Calculations on K2UO2Br4 [C2/m, monoclinic] with r²SCAN+rVV10 yield a Vzz at the O nucleus of -0.21 ×10²¹ V/m², a ηQ(O) of 0.70, an O quadrupolar coupling constant CQ (absolute value) of 0.128 MHz, a highest zero-field quadrupole resonance frequency of the O nuclei of 0.036 MHz, a Vzz at the Br nucleus of -12.5 ×10²¹ V/m² and a ηQ(Br) of 0.65. With r²SCAN with HSE06 band edges, we obtain for the N_O defect in lithium orthogermanate (Li4GeO4) [Cmcm, orthorhombic] (8f site at (0, 0.2, 0.51)) a ZPL (h⁺ capture at q = -1) of 3.19 eV, a structural relaxation energy after a defect of charge -1 captures a hole of 1.15 eV, a ⟨ħω⟩ (h⁺ capture, initial q = -1) of 76 meV, a Huang–Rhys factor S (lower bound, hole capture, q = -1) of 15.1, a classical barrier height Eb for nonradiative h⁺ capture at q = -1 of 0.91 eV and an emission peak energy for radiative hole capture in charge state -1 of 2.05 eV.